Simulation summary

r²SCAN run on L12 HfAl3 finished: real permittivity ε′ at 633 nm = -2.2, imaginary relative permittivity (2nk) at 633 nm = 12
r2SCAN with HSE06 band edges run on SiGe(110) contacted by ScNi2Ga (remark: this method failed its lab check) finished: barrier height ΦBn = 0.50 eV, barrier height ΦBp = 0.54 eV